DFT results

| Crystal | Symmetry | System | Functional | Remark | Result |
|---|---|---|---|---|---|
| Al1 Hf2 Ni2 Sb1 | I-42d | n-type carriers | HSE06+SOC | - | S (900 K, doping 1e+18 cm⁻³) -258 μV K⁻¹; S (900 K, doping 1e+19 cm⁻³) -364 μV K⁻¹; S (900 K, doping 1e+20 cm⁻³) -270 μV K⁻¹; S (900 K, doping 1e+21 cm⁻³) -106 μV K⁻¹ |
| Ba8 In8 O19 | Cm | n-type carriers | HSE06+SOC | - | S (900 K, doping 1e+18 cm⁻³) -556 μV K⁻¹; S (900 K, doping 1e+19 cm⁻³) -360 μV K⁻¹; S (900 K, doping 1e+20 cm⁻³) -173 μV K⁻¹; S (900 K, doping 1e+21 cm⁻³) -27 μV K⁻¹ |
| Ge1 Ru1 Se1 | Pmn21 | hole carriers | r2SCAN+SOC | The undoped crystal's own electrons and holes change the coefficient by 10 μV/K or more up to 10¹⁸ per cm³ at 600 K and up to 10²⁰ at 900 K, and the second set's often at heavier doping and lower temperature too. Those values, of which some even have their sign reversed, hang on the gap, and on giving electrons and holes the same relaxation time. r2SCAN usually makes a gap too narrow. HSE06 gives these bands a gap of 1.10 eV | S (900 K, doping 1e+18 cm⁻³) -69 μV K⁻¹; S (900 K, doping 1e+19 cm⁻³) 214 μV K⁻¹; S (900 K, doping 1e+20 cm⁻³) 416 μV K⁻¹; S (900 K, doping 1e+21 cm⁻³) 235 μV K⁻¹ |
| Cd1 In2 Se4 | I-42m | n-type carriers | HSE06+SOC | - | S (900 K, doping 1e+18 cm⁻³) -397 μV K⁻¹; S (900 K, doping 1e+19 cm⁻³) -209 μV K⁻¹; S (900 K, doping 1e+20 cm⁻³) -76 μV K⁻¹ |
| Cu1 K1 S1 | Pnma | n-type carriers | HSE06+SOC | - | S (900 K, doping 1e+18 cm⁻³) -614 μV K⁻¹; S (900 K, doping 1e+19 cm⁻³) -417 μV K⁻¹; S (900 K, doping 1e+20 cm⁻³) -229 μV K⁻¹; S (900 K, doping 1e+21 cm⁻³) -91 μV K⁻¹ |
| Al1 As2 Na3 | Ibam | hole carriers | HSE06+SOC | - | S (900 K, doping 1e+18 cm⁻³) 768 μV K⁻¹; S (900 K, doping 1e+19 cm⁻³) 569 μV K⁻¹; S (900 K, doping 1e+20 cm⁻³) 371 μV K⁻¹; S (900 K, doping 1e+21 cm⁻³) 176 μV K⁻¹ |
| Sr2Nb2O7 | Cmc21 | electrons | r2SCAN+SOC | - | S (900 K, doping 1e+18 cm⁻³) -706 μV K⁻¹; S (900 K, doping 1e+19 cm⁻³) -508 μV K⁻¹; S (900 K, doping 1e+20 cm⁻³) -314 μV K⁻¹; S (900 K, doping 1e+21 cm⁻³) -143 μV K⁻¹ |
| AgAlP2Se6 | C2 | holes | r2SCAN+SOC | - | S (900 K, doping 1e+18 cm⁻³) 704 μV K⁻¹; S (900 K, doping 1e+19 cm⁻³) 507 μV K⁻¹; S (900 K, doping 1e+20 cm⁻³) 316 μV K⁻¹; S (900 K, doping 1e+21 cm⁻³) 152 μV K⁻¹ |
| La2 Mg1 O4 | I4/mmm | hole carriers | r2SCAN+SOC | - | S (900 K, doping 1e+18 cm⁻³) 825 μV K⁻¹; S (900 K, doping 1e+19 cm⁻³) 626 μV K⁻¹; S (900 K, doping 1e+20 cm⁻³) 429 μV K⁻¹; S (900 K, doping 1e+21 cm⁻³) 240 μV K⁻¹ |
| Al3 Na7 O8 | P-1 | hole carriers | r2SCAN+SOC | The holes are so heavy that they may hop rather than move in bands, which the calculation assumes | S (900 K, doping 1e+18 cm⁻³) 839 μV K⁻¹; S (900 K, doping 1e+19 cm⁻³) 641 μV K⁻¹; S (900 K, doping 1e+20 cm⁻³) 442 μV K⁻¹; S (900 K, doping 1e+21 cm⁻³) 245 μV K⁻¹ |
| BaSr(CO3)2 | C2/c | electrons | HSE06+SOC | - | S (900 K, doping 1e+18 cm⁻³) -682 μV K⁻¹; S (900 K, doping 1e+19 cm⁻³) -484 μV K⁻¹; S (900 K, doping 1e+20 cm⁻³) -288 μV K⁻¹; S (900 K, doping 1e+21 cm⁻³) -109 μV K⁻¹ |
| Ga4 O8 Si1 | C2/m | hole carriers | r2SCAN+SOC | The holes are so heavy that they may hop rather than move in bands, which the calculation assumes | S (900 K, doping 1e+18 cm⁻³) 804 μV K⁻¹; S (900 K, doping 1e+19 cm⁻³) 606 μV K⁻¹; S (900 K, doping 1e+20 cm⁻³) 408 μV K⁻¹; S (900 K, doping 1e+21 cm⁻³) 209 μV K⁻¹ |
| As1 Ir1 Sb1 | P21/c | hole carriers | HSE06+SOC | - | S (900 K, doping 1e+18 cm⁻³) 685 μV K⁻¹; S (900 K, doping 1e+19 cm⁻³) 498 μV K⁻¹; S (900 K, doping 1e+20 cm⁻³) 304 μV K⁻¹; S (900 K, doping 1e+21 cm⁻³) 134 μV K⁻¹ |
| F1 K3 O4 Se1 | I4/mcm | hole carriers | r2SCAN+SOC | - | S (900 K, doping 1e+18 cm⁻³) 848 μV K⁻¹; S (900 K, doping 1e+19 cm⁻³) 650 μV K⁻¹; S (900 K, doping 1e+20 cm⁻³) 452 μV K⁻¹; S (900 K, doping 1e+21 cm⁻³) 252 μV K⁻¹ |
| As2 Cs2 Pd1 | Cmcm | n-type carriers | r2SCAN+SOC | The undoped crystal's own electrons and holes change the coefficient by 10 μV/K or more up to 10¹⁹ per cm³ at 900 K, and the second set's often at heavier doping and lower temperature too. Those values hang on the gap, and on giving electrons and holes the same relaxation time. r2SCAN usually makes a gap too narrow. HSE06 gives these bands a gap of 1.40 eV | S (900 K, doping 1e+18 cm⁻³) -400 μV K⁻¹; S (900 K, doping 1e+19 cm⁻³) -519 μV K⁻¹; S (900 K, doping 1e+20 cm⁻³) -332 μV K⁻¹; S (900 K, doping 1e+21 cm⁻³) -141 μV K⁻¹ |
| Al2 Ge4 Sr3 | C2/m | n-type carriers | HSE06+SOC | - | S (900 K, doping 1e+18 cm⁻³) -18 μV K⁻¹; S (900 K, doping 1e+19 cm⁻³) -31 μV K⁻¹; S (900 K, doping 1e+20 cm⁻³) -110 μV K⁻¹; S (900 K, doping 1e+21 cm⁻³) -99 μV K⁻¹ |
| LiNbF6 | R-3 | electrons | r2SCAN+SOC | The electrons are so heavy that they may hop rather than move in bands, which the calculation assumes | S (900 K, doping 1e+18 cm⁻³) -916 μV K⁻¹; S (900 K, doping 1e+19 cm⁻³) -718 μV K⁻¹; S (900 K, doping 1e+20 cm⁻³) -519 μV K⁻¹; S (900 K, doping 1e+21 cm⁻³) -319 μV K⁻¹ |
| Na3Ca2TaO6 | Fddd | holes | HSE06+SOC | - | S (900 K, doping 1e+18 cm⁻³) 868 μV K⁻¹; S (900 K, doping 1e+19 cm⁻³) 670 μV K⁻¹; S (900 K, doping 1e+20 cm⁻³) 472 μV K⁻¹; S (900 K, doping 1e+21 cm⁻³) 274 μV K⁻¹ |
| Mg1 O3 Zn2 | Immm | hole carriers | HSE06+SOC | - | S (900 K, doping 1e+18 cm⁻³) 853 μV K⁻¹; S (900 K, doping 1e+19 cm⁻³) 655 μV K⁻¹; S (900 K, doping 1e+20 cm⁻³) 458 μV K⁻¹; S (900 K, doping 1e+21 cm⁻³) 265 μV K⁻¹ |
| orthorhombic RbClO4 | - | n-type carriers | r2SCAN+SOC | - | S (900 K, doping 1e+18 cm⁻³) -565 μV K⁻¹; S (900 K, doping 1e+19 cm⁻³) -368 μV K⁻¹; S (900 K, doping 1e+20 cm⁻³) -181 μV K⁻¹ |
| FeOCl-type ZrNI | - | n-type carriers | r2SCAN+SOC | - | S (900 K, doping 1e+18 cm⁻³) -573 μV K⁻¹; S (900 K, doping 1e+19 cm⁻³) -374 μV K⁻¹; S (900 K, doping 1e+20 cm⁻³) -178 μV K⁻¹ |
| CoAs2 | P21/c | electrons | HSE06+SOC | - | S (900 K, doping 1e+18 cm⁻³) 21 μV K⁻¹; S (900 K, doping 1e+19 cm⁻³) -34 μV K⁻¹; S (900 K, doping 1e+20 cm⁻³) -277 μV K⁻¹; S (900 K, doping 1e+21 cm⁻³) -163 μV K⁻¹ |
| Cu2 La1 O2 S2 Y1 | P4mm | hole carriers | HSE06+SOC | - | S (900 K, doping 1e+18 cm⁻³) 736 μV K⁻¹; S (900 K, doping 1e+19 cm⁻³) 538 μV K⁻¹; S (900 K, doping 1e+20 cm⁻³) 341 μV K⁻¹; S (900 K, doping 1e+21 cm⁻³) 156 μV K⁻¹ |
| sinhalite (MgAlBO4) | - | hole carriers | HSE06+SOC | - | S (900 K, doping 1e+18 cm⁻³) 835 μV K⁻¹; S (900 K, doping 1e+19 cm⁻³) 637 μV K⁻¹; S (900 K, doping 1e+20 cm⁻³) 438 μV K⁻¹; S (900 K, doping 1e+21 cm⁻³) 242 μV K⁻¹ |
| Bi12SnO20 | I23 | holes | r2SCAN+SOC | - | S (900 K, doping 1e+18 cm⁻³) 766 μV K⁻¹; S (900 K, doping 1e+19 cm⁻³) 568 μV K⁻¹; S (900 K, doping 1e+20 cm⁻³) 370 μV K⁻¹; S (900 K, doping 1e+21 cm⁻³) 181 μV K⁻¹ |
| Ge1 Li1 Pr1 | P-62m | hole carriers | r2SCAN+SOC | The undoped crystal's own electrons and holes change the coefficient by 10 μV/K or more up to 10²⁰ per cm³ at 300 K, up to 10²⁰ at 600 K and up to 10²¹ at 900 K, and the second set's often at heavier doping and lower temperature too. Those values, of which some even have their sign reversed, hang on the overlap, and on giving electrons and holes the same relaxation time. r2SCAN can close a real gap. In the DFT code and without spin-orbit coupling, HSE06 gives these bands no gap | S (900 K, doping 1e+18 cm⁻³) -28 μV K⁻¹; S (900 K, doping 1e+19 cm⁻³) -24 μV K⁻¹; S (900 K, doping 1e+20 cm⁻³) 19 μV K⁻¹; S (900 K, doping 1e+21 cm⁻³) 122 μV K⁻¹ |
| CoSb3 | Im-3 | holes | HSE06+SOC | - | S (900 K, doping 1e+18 cm⁻³) 300 μV K⁻¹; S (900 K, doping 1e+19 cm⁻³) 255 μV K⁻¹; S (900 K, doping 1e+20 cm⁻³) 168 μV K⁻¹ |
| Ba3 F2 N2 Sr1 | Cm | n-type carriers | r2SCAN+SOC | - | S (900 K, doping 1e+18 cm⁻³) -672 μV K⁻¹; S (900 K, doping 1e+19 cm⁻³) -476 μV K⁻¹; S (900 K, doping 1e+20 cm⁻³) -281 μV K⁻¹; S (900 K, doping 1e+21 cm⁻³) -108 μV K⁻¹ |
| Ba2 F2 O9 Ti4 | C2/m | hole carriers | r2SCAN+SOC | The holes are so heavy that they may hop rather than move in bands, which the calculation assumes | S (900 K, doping 1e+18 cm⁻³) 848 μV K⁻¹; S (900 K, doping 1e+19 cm⁻³) 649 μV K⁻¹; S (900 K, doping 1e+20 cm⁻³) 450 μV K⁻¹; S (900 K, doping 1e+21 cm⁻³) 250 μV K⁻¹ |
| Ba2 Nb1 Nd1 O6 | Fm-3m | n-type carriers | r2SCAN+SOC | - | S (900 K, doping 1e+18 cm⁻³) -766 μV K⁻¹; S (900 K, doping 1e+19 cm⁻³) -567 μV K⁻¹; S (900 K, doping 1e+20 cm⁻³) -369 μV K⁻¹; S (900 K, doping 1e+21 cm⁻³) -172 μV K⁻¹ |
| BiCdSe2I | C2/m | electrons | HSE06+SOC | - | S (900 K, doping 1e+18 cm⁻³) -638 μV K⁻¹; S (900 K, doping 1e+19 cm⁻³) -440 μV K⁻¹; S (900 K, doping 1e+20 cm⁻³) -243 μV K⁻¹; S (900 K, doping 1e+21 cm⁻³) -49 μV K⁻¹ |
| Ag2 Ge1 S3 Se1 Sr1 | P1 | n-type carriers | r2SCAN+SOC | The undoped crystal's own electrons and holes change the coefficient by 10 μV/K or more up to 10¹⁸ per cm³ at 900 K, and the second set's often at heavier doping and lower temperature too. Those values hang on the gap, and on giving electrons and holes the same relaxation time. r2SCAN usually makes a gap too narrow. HSE06 gives these bands a gap of 1.25 eV | S (900 K, doping 1e+18 cm⁻³) -434 μV K⁻¹; S (900 K, doping 1e+19 cm⁻³) -346 μV K⁻¹; S (900 K, doping 1e+20 cm⁻³) -183 μV K⁻¹; S (900 K, doping 1e+21 cm⁻³) -85 μV K⁻¹ |